Simulation summary

With r²SCAN, we obtain for the (11-20) surface of Zr3Pd4 (space group R-3, rhombohedral) (outermost layer a half layer of Pd, subsurface Zr) a workfunction of 3.95 eV. With r²SCAN, we obtain for the (131) surface of Hf5NbN6 (space group C2/m) a workfunction of 2.19 eV. Calculations on the (100) surface of TiW5 (space group Cmmm, orthorhombic) with r²SCAN yield a workfunction of 4.85 eV. Calculations on the (010) surface of NiPt3 (space group Cmmm, orthorhombic) (outermost layer 2 Pt, subsurface NiPt) with r²SCAN yield a workfunction of 5.62 eV. With r²SCAN, we obtain for the (10-1) surface of Ta2Nb3Te4 (space group C2/m, monoclinic) a workfunction of 4.06 eV. Calculations on the (010) surface of Y2ScIrGa3Ge2 (space group Amm2, orthorhombic) (outermost layer Y, subsurface Ge) with r²SCAN yield a workfunction of 3.15 eV. With r²SCAN, we obtain for the (001) surface of Ti2V3C4 (space group C2/m) (ending in Ti over C) a workfunction of 3.07 eV. With r²SCAN, we obtain for the (01-12) surface of Y2Mg17 (space group R-3m, rhombohedral) (outermost layer 3 Mg, subsurface 3 Mg and 3 Mg) a workfunction of 3.50 eV. With r²SCAN, we obtain for the (10-10) surface of Sr9Sn3N2 (space group P-3m1) a workfunction of 2.98 eV. With r²SCAN, we obtain for the (001) surface of BaZn2Al2 (space group I4/mmm) (ending in Ba over Zn) a workfunction of 2.29 eV. With r²SCAN, we obtain for the (212) surface of Ag2BiS3 (space group P-1, triclinic) (outermost layer S (out of Ag2BiS3), subsurface Ag2BiS3) a workfunction of 5.40 eV. Calculations on the (001) surface of NiCu2Sn4 (space group C2/m) (10.3 Å film) with TM yield a workfunction of 4.32 eV. With r²SCAN, we obtain for the (010) surface of Ca3Pd2P4 (space group C2/m, monoclinic) (outermost layer Ca3Pd2P4, subsurface Ca3Pd2P4) a workfunction of 3.33 eV. With r²SCAN, we obtain for the (111) surface of LaPd2GaSi (space group P4/nmm) a workfunction of 3.78 eV. With r²SCAN, we obtain for the (01-1) surface of LiAg5Cd4 (space group P-1, triclinic) a workfunction of 3.93 eV. With GGA-PBEsol, we obtain for a (110)-oriented slab of MoNi2Zn (with a thickness of about 7 Å) a workfunction of 4.58 eV. With HSE, we obtain for the (100) surface of Ca2Pd2Ag (space group Immm) (6.7 Å film) a workfunction of 3.37 eV. With r²SCAN, we obtain for the (110) surface of SrTiVO5 (space group C2/c, monoclinic) (outermost layer O, subsurface SrV) a workfunction of 3.67 eV. With HSE12s, we obtain for the (100) surface of Ti5In2Sb (space group I4/mmm, tetragonal) (4.1-Å-thick slab) a workfunction of 4.12 eV. Calculations on the (110) surface of Ti3VN4 (space group Cmmm) (ending in half a plane of Ti over 2 N) with r²SCAN yield a workfunction of 3.80 eV. Calculations on the (010) surface of ScAu5 (space group C2/m, monoclinic) (6.1-Å-thick slab) with HSE yield a workfunction of 4.49 eV. With WC, we obtain for the (101) surface of La4PdNi (space group P4/mcc, tetragonal) (9.5-Å-thick slab) a workfunction of 2.09 eV. With r²SCAN, we obtain for the (011) surface of Nb3GaC (space group Cmcm, orthorhombic) a workfunction of 3.95 eV. With HSE, we obtain for the (010) surface of Nb5GaSn2 (space group C2/c, monoclinic) (10.6-Å-thick slab) a workfunction of 4.28 eV.